Simulation summary

r2SCAN+rVV10 run on trigonal RuLiCs2I6 [P-3m1, No. 164] finished: ab-plane effective electron mass = 5.0 m_e
r2SCAN+rVV10 run on monoclinic CdAg2GeTe3Se [Cm, No. 8] (remark: without LO-TO splitting) finished: maximum zone-center phonon frequency (no LO-TO splitting) = 245 cm-1
PBEsol run on rhombohedral AlGaO2 [R-3m, No. 166], under uniaxial strain of -2.4% in the [1-100] direction finished: volume = 10 Å³ per atom
N12 run on monoclinic HgAg2GeSTe3 [Cm, No. 8], Se-on-S substitution, sublattice concentration 1/4 (remark: doubtful: it includes the strain energy of another functional's geometry) finished: energy of substitution = 0.0 eV
r2SCAN+rVV10 run on a-Hf0.4La0.36Zr0.24O1.21N0.4 (remark: a learned potential made the glass; this method failed its lab check; its conductivities tend to be low) finished: κAF at 600 K = 0.851 W/m·K
r2SCAN run on orthorhombic Au2Pd3Cr [Cmmm, No. 65] finished: compression modulus = 162 GPa
MS1 run on tetragonal Cd3SnTe4 [I-42m, No. 121] finished: me* = 0.26 m_e
r2SCAN run on tetragonal Al4Ga3AuSr2 [P-4m2, No. 115] finished: real part of the dielectric function at 633 nm = 8.1, imaginary part of the relative permittivity at 633 nm = 26
r2SCAN+rVV10 run on BaAu4As2 [C2/m] (remark: elastically unstable) finished: C11 = 104 GPa, C12 = 24.6 GPa, C13 = 45.5 GPa, C22 = 83.2 GPa, C23 = 38.3 GPa, C33 = 81.0 GPa
HSE06 run on a-Nb28.57O71.43, N-on-O substitution, site-averaged (remark: this method missed its lab check; a learned potential made the glass) finished: Et − EV, vertical transition 0 → +1 = 0.35 eV, E_CBM − ε_vert(0→+1) = 3.97 eV, Et − EV, vertical transition 0 → -1 = 3.12 eV, E_CBM − ε_vert(0→-1) = 1.20 eV, Et − EV, vertical transition -1 → 0 = 0.40 eV, E_CBM − ε_vert(-1→0) = 3.91 eV
MACE-MPA-0 (machine-learned potential) run on Sn2BO3Br [P321], on the lattice of Pb2BO3Br finished: G_Hill = 9.93 GPa, VRH Young's modulus = 25.48 GPa, elastic constant C11 = 49.20 GPa, elastic constant C12 = 29.43 GPa, elastic constant C13 = 2.51 GPa, elastic constant C33 = 27.73 GPa
r2SCAN+U run on triclinic V5MnMgO12 [P1, No. 1] finished: C45 = -7.0 GPa, C46 = -8.0 GPa, C56 = 0.6 GPa